DFT results

r2SCAN gives Sc3RuAl3Sn2 (space group P-62m) a reflectance dip wavelength of 600 nm and a reflectance at the dip minimum of 43 %.